Crystal; Symmetry; System; Method; Remark; E_form (E_F at midgap) [eV]
Ag2BeSiSe4; I-4, no. 82; selenium-site vacancy (V_Se), in the growth that favours it most; r2SCAN with HSE06 band edges; -; 1.82
SbAs3Se6; P21/m, no. 11; antimony-site vacancy (V_Sb), in the growth that favours it most; r2SCAN+rVV10 with HSE06 band edges; -; 0.11
CaSc2S4; Pnma; Sc vacancy, site 4c at 0.06 0.25 0.39, in the growth that favours it most; r2SCAN with HSE06 band edges; further charges may be stable; 1.71
TlBiTe2; R-3m; Ni on Bi's site, in the growth that favours it most; r2SCAN+rVV10 with HSE06 band edges; further charges may be stable; 0.88
CaSiN2; Pbca; La on Ca's site, site 8c at 0.15 0.23 0.19, in the growth that favours it most; r2SCAN with HSE06 band edges; further charges may be stable; 0.24
CaGeO3; I41/a; Ca on Ge's site, site 4b at 0 0.25 0.62, in the growth that favours it most; r2SCAN with HSE06 band edges; further charges may be stable; 2.14
Ba2GeAs2; P21/c, no. 14; interstitial hydrogen atom (H_i), in the growth that favours it most; r2SCAN+rVV10 with HSE06 band edges; -; 1.29
ordered CuGa0.5Al0.5O2; P-3m1, no. 164; gallium-site vacancy (V_Ga), in the growth that favours it most; r2SCAN with HSE06 band edges; further charges may be stable; 2.75
Ba5P2O2; Ima2; P vacancy, in the growth that favours it most; r2SCAN+rVV10 with HSE06 band edges; further charges may be stable; -0.42
α-zirconium diiodide; -; selenium at the iodine position (Se_I), site 2e at 0.95 0.25 0.65, in the growth that favours it most; r2SCAN+rVV10 with HSE06 band edges; -; 0.68
B-type scandium oxide; C2/m, no. 12; carbon at the oxygen position (C_O), site 2a at 0 0 0, in the growth that favours it most; r2SCAN with HSE06 band edges; further charges may be stable; 3.62
monoclinic double perovskite Sr2CaMoO6; -; lithium at the calcium position (Li_Ca), in the growth that favours it most; r2SCAN with HSE06 band edges; -; 0.46
bismuth selenide (Bi2Se3); C2/m, no. 12; oxygen at the selenium position (O_Se), site 4i at 0.17 0 0.14, in the growth that favours it most; r2SCAN+rVV10 with HSE06 band edges; -; 0.93
Ag2GaBS4; I-4; interstitial H, in the growth that favours it most; r2SCAN with HSE06 band edges; -; 1.75
Ba2P2TeO9; P-1, no. 2; interstitial hydrogen atom (H_i), in the growth that favours it most; r2SCAN with HSE06 band edges; -; 0.83
gray selenium; -; phosphorus on a lattice site (P_Se), in the growth that favours it most; r2SCAN+rVV10 with HSE06 band edges; -; 0.75
γ-Ge3N4; Fd-3m; N vacancy, in equilibrium with the phases into which the crystal would decompose; r2SCAN with HSE06 band edges; -; 1.80
ordered Mg0.25Zn0.75O; Cm, no. 8; aluminum at the zinc position (Al_Zn), site 2a at 0.75 0 0.41, in the growth that favours it most; r2SCAN with HSE06 band edges; further charges may be stable; -0.98
Y3IrO6; R-3, no. 148; yttrium-site vacancy (V_Y), in the growth that favours it most; r2SCAN with HSE06 band edges; further charges may be stable; -0.55
lanthanum diarsenide (LaAs2); P21/c, no. 14; lanthanum-site vacancy (V_La), in the growth that favours it most; r2SCAN+rVV10 with HSE06 band edges; further charges may be stable; 2.46
ordered Mg0.5Cd0.5Te; P-4m2, no. 115; interstitial hydrogen atom (H_i), in the growth that favours it most; r2SCAN+rVV10 with HSE06 band edges; -; 2.12
CsAu2F7; C2/c, no. 15; oxygen at the fluorine position (O_F), site 4e at 0 0.68 0.25, in the growth that favours it most; r2SCAN with HSE06 band edges; further charges may be stable; 1.36
Cd2P6O17; P21/c; F on O's site, site 4e at 0.27 0.01 0.34, in the growth that favours it most; r2SCAN with HSE06 band edges; By its imaginary polar vibration the perfect crystal would distort at 0 K, and these numbers are for the undistorted form; 0.76
BiCuW2O8; P-1, no. 2; interstitial hydrogen atom (H_i), in the growth that favours it most; r2SCAN with HSE06 band edges; -; 0.95
BeAl2SiN4; I-42m; N vacancy, in the growth that favours it most; r2SCAN with HSE06 band edges; -; 1.35
AgCuCdSiS4; I-4, no. 82; aluminum at the silicon position (Al_Si), in the growth that favours it most; r2SCAN with HSE06 band edges; -; 0.29
beta-silicon carbide; -; interstitial palladium atom (Pd_i), in the growth that favours it most; r2SCAN with HSE06 band edges; further charges may be stable; 8.51
Sr3Te2S; I4/mmm, no. 139; sulfur-site vacancy (V_S), in the growth that favours it most; r2SCAN+rVV10 with HSE06 band edges; further charges may be stable; -0.82
ordered Hg0.5Cd0.5S; Pna21, no. 33; interstitial sulfur (S_i), in the growth that favours it most; r2SCAN+rVV10 with HSE06 band edges; -; 1.26
ordered AlSb0.5As0.5; P-4m2, no. 115; carbon at the antimony position (C_Sb), in the growth that favours it most; r2SCAN+rVV10 with HSE06 band edges; -; 1.13
LaSbS2Br2; P21/c, no. 14; oxygen at the bromine position (O_Br), site 4e at 0.34 0.18 0.66, in the growth that favours it most; r2SCAN+rVV10 with HSE06 band edges; -; 1.15
RbNbO3; P4mm; interstitial O, in the growth that favours it most; r2SCAN with HSE06 band edges; further charges may be stable; 2.11